Computed values

According to r2SCAN+rVV10 with HSE06 band edges, P-42_1m BaTe3(100) on an I4_1/amd NbBO4(110) substrate has a VBO (BaTe3 − NbBO4) of 3.12 eV and a CBO (BaTe3 − NbBO4) of 0.20 eV.